Computed values

YCuIn (P63/mmc), on the lattice of ScCuIn by PBEsol => density of states within about 0.2 eV of the Fermi level 0.606 states/eV per atom, Drude plasma energy (mean over directions) 5.472 eV, Drude plasma energy (in the basal plane) 4.421 eV, Drude plasma energy (along c) 7.123 eV, resistivity times mean free path, ρλ (mean over directions) 10.07 10⁻¹⁶ Ω m², resistivity times mean free path, ρλ (in the basal plane) 15.20 10⁻¹⁶ Ω m²
Au3Ag (Pmm2) by r2SCAN (remark: doubtful) => density of states within about 0.2 eV of the Fermi level 0.298 states/eV per atom
C40 tantalum disilicide by LDA (VWN) => density of states within about 0.2 eV of the Fermi level 0.357 states/eV per atom
Ru5MoSi4 (P4/mmm) by r2SCAN+SOC (remark: doubtful) => density of states within about 0.2 eV of the Fermi level 0.231 states/eV per atom